{"formula": "C28H28N2Ni2O14", "sg": "P-1", "xc": "r²SCAN+rVV10", "unsigned quadrupole coupling constant (QCC) of Ni [MHz]": 6.20, "highest Ni NQR frequency [MHz]": 3.27}
{"formula": "LiCaAlH6", "sg": "P-31c, No. 163", "xc": "r2SCAN", "unsigned quadrupole coupling constant (QCC) of Ca [MHz]": 0.735, "highest Ca NQR frequency [MHz]": 0.157, "principal EFG component Vzz at the Al site [×10²¹ V/m²]": 0.27, "asymmetry parameter of the electric field gradient at Al": 0.00, "unsigned quadrupole coupling constant (QCC) of Al [MHz]": 0.967, "highest Al NQR frequency [MHz]": 0.290}
{"formula": "Ni4ZnGa3", "sg": "P4/mmm, No. 123", "xc": "r2SCAN", "unsigned quadrupole coupling constant (QCC) of Zn [MHz]": 0.614, "highest Zn NQR frequency [MHz]": 0.184}
{"formula": "double perovskite Sr2MnUO6", "xc": "r²SCAN+U", "unsigned quadrupole coupling constant (QCC) of Mn [MHz]": 4.08, "highest Mn NQR frequency [MHz]": 1.12}
{"formula": "Sc6NiRu2", "sg": "Fmmm, No. 69", "xc": "r2SCAN", "unsigned quadrupole coupling constant (QCC) of Ru [MHz]": 40.4, "highest Ru NQR frequency [MHz]": 12.1}
{"formula": "RbK2PdF6", "sg": "P21/c, No. 14", "xc": "r2SCAN", "unsigned quadrupole coupling constant (QCC) of K [MHz]": 3.16, "highest K NQR frequency [MHz]": 1.66}
{"formula": "CsGdPo2", "sg": "R-3m, No. 166", "xc": "r²SCAN+rVV10", "unsigned quadrupole coupling constant (QCC) of Gd [MHz]": 18.3, "highest Gd NQR frequency [MHz]": 9.19, "principal EFG component Vzz at the Po site [×10²¹ V/m²]": -0.79, "asymmetry parameter of the electric field gradient at Po": 0.11}
{"formula": "Ba2V3HP6O22", "sg": "P-1", "xc": "r²SCAN+U", "unsigned quadrupole coupling constant (QCC) of H [MHz]": 0.038, "highest H NQR frequency [MHz]": 0.037}